DFT results

Tl3Mn2Se4 (C2/c, No. 15) was studied in r2SCAN+rVV10, where its first-neighbor distance r(Mn–Se) equals 2.46 Å and its first-neighbor distance r(Tl–Se) equals 3.19 Å. Within r2SCAN+rVV10, Sr3LaSe4 (Cmmm, No. 65) is found to have a first-neighbor distance r(La–Se) of 3.06 Å and a first-neighbor distance r(Sr–Se) of 3.09 Å.